Q: What does r2SCAN+rVV10 give for copper gallium tin selenide (CuGaSnSe4) (space group I-4, #82) (300 K)?
A: The lattice thermal conductivity (kL) is 5.3 W m-1 K-1, the monoisotopic lattice thermal conductivity is 5.4 W m-1 K-1, the lattice contribution to the thermal conductivity with 100 nm grains is 2.8 W m-1 K-1, the thermal diffusivity of the lattice is 3.3 mm²/s, the constant-volume volumetric heat capacity ρc_v is 1.60 MJ/(m³ K) and the heat-capacity-weighted anharmonic linewidth-to-frequency ratio in percent is 1.2.

Q: What does DFT-r2SCAN give for LiScO2 (space group I41/amd) (at 300 K)?
A: The lattice thermal conductivity (kL) is 5.7 W m-1 K-1, the monoisotopic lattice thermal conductivity is 5.7 W m-1 K-1, the lattice contribution to the thermal conductivity with 100 nm grains is 3.9 W m-1 K-1, the thermal diffusivity of the lattice is 1.8 mm²/s, the constant-volume volumetric heat capacity ρc_v is 3.14 MJ/(m³ K) and the heat-capacity-weighted anharmonic linewidth-to-frequency ratio in percent is 6.5.

Q: What does DFT-r2SCAN give for ordered Mg0.125Zn0.875Se (space group F-43m, #216) (300 K)?
A: The lattice thermal conductivity (kL) is 13 W m-1 K-1, the monoisotopic lattice thermal conductivity is 13 W m-1 K-1, the lattice contribution to the thermal conductivity with 100 nm grains is 6.1 W m-1 K-1, the thermal diffusivity of the lattice is 7.6 mm²/s, the constant-volume volumetric heat capacity ρc_v is 1.69 MJ/(m³ K) and the heat-capacity-weighted anharmonic linewidth-to-frequency ratio in percent is 0.90.

Q: What does r2SCAN+rVV10 give for potassium phosphide (K3P11) (space group Pbcn, #60) (300 K)?
A: The lattice thermal conductivity (kL) is 0.52 W m-1 K-1, the monoisotopic lattice thermal conductivity is 0.52 W m-1 K-1, the lattice contribution to the thermal conductivity with 100 nm grains is 0.42 W m-1 K-1, the thermal diffusivity of the lattice is 0.38 mm²/s, the constant-volume volumetric heat capacity ρc_v is 1.36 MJ/(m³ K) and the heat-capacity-weighted anharmonic linewidth-to-frequency ratio in percent is 3.4.

Q: What does r2SCAN+U give for CsFe(SO4)2 (space group P-3) (at 300 K)?
A: The a-axis lattice thermal conductivity is 2.0 W m-1 K-1, the κL,b is 2.0 W m-1 K-1 and the lattice thermal conductivity along the c axis is 0.75 W m-1 K-1.

Q: What does r2SCAN+rVV10 give for PdSe2O5 (space group C2/c, #15) (300 K)?
A: The lattice thermal conductivity (kL) is 3.7 W m-1 K-1, the monoisotopic lattice thermal conductivity is 3.7 W m-1 K-1, the lattice contribution to the thermal conductivity with 100 nm grains is 2.7 W m-1 K-1, the thermal diffusivity of the lattice is 1.7 mm²/s, the constant-volume volumetric heat capacity ρc_v is 2.18 MJ/(m³ K) and the heat-capacity-weighted anharmonic linewidth-to-frequency ratio in percent is 1.9.

Q: What does r2SCAN+rVV10 give for bismuth indium sulfide (BiIn2S4) (space group P4/nnc, #126) (300 K)?
A: The a-axis lattice thermal conductivity is 1.8 W m-1 K-1, the κL,b is 1.8 W m-1 K-1 and the lattice thermal conductivity along the c axis is 2.9 W m-1 K-1.

Q: What does r2SCAN+U give for zinc iron aluminum oxide (ZnFeAlO4) (space group Imma, #74) (300 K)?
A: The a-axis lattice thermal conductivity is 22 W m-1 K-1, the κL,b is 22 W m-1 K-1 and the lattice thermal conductivity along the c axis is 22 W m-1 K-1.

Task: estimate the DFT-r2SCAN result for La3BeVS7 (space group P63) (at 600 K).
Answer: lattice thermal conductivity (kL) 0.97 W m-1 K-1, monoisotopic lattice thermal conductivity 0.97 W m-1 K-1, lattice contribution to the thermal conductivity with 100 nm grains 0.84 W m-1 K-1, thermal diffusivity of the lattice 0.54 mm²/s, constant-volume volumetric heat capacity ρc_v 1.80 MJ/(m³ K) and heat-capacity-weighted anharmonic linewidth-to-frequency ratio in percent 4.2

Q: What does DFT-r2SCAN give for yttrium gallium iridium oxide (YGaIrO6) (space group P-31c, #163) (600 K)?
A: The lattice thermal conductivity (kL) is 3.6 W m-1 K-1, the monoisotopic lattice thermal conductivity is 3.6 W m-1 K-1, the lattice contribution to the thermal conductivity with 100 nm grains is 2.8 W m-1 K-1, the thermal diffusivity of the lattice is 1.1 mm²/s, the constant-volume volumetric heat capacity ρc_v is 3.15 MJ/(m³ K) and the heat-capacity-weighted anharmonic linewidth-to-frequency ratio in percent is 4.0.

Q: What does DFT-r2SCAN give for Sr4SnO6 (space group R-3c) (at 600 K)?
A: The lattice thermal conductivity (kL) is 2.0 W m-1 K-1, the monoisotopic lattice thermal conductivity is 2.0 W m-1 K-1, the lattice contribution to the thermal conductivity with 100 nm grains is 1.8 W m-1 K-1, the thermal diffusivity of the lattice is 0.78 mm²/s, the constant-volume volumetric heat capacity ρc_v is 2.56 MJ/(m³ K) and the heat-capacity-weighted anharmonic linewidth-to-frequency ratio in percent is 5.5.

Q: What does r2SCAN+U give for SrCo2As2O8 (space group R-3, #148) (300 K)?
A: The a-axis lattice thermal conductivity is 1.4 W m-1 K-1, the κL,b is 1.4 W m-1 K-1 and the lattice thermal conductivity along the c axis is 1.1 W m-1 K-1.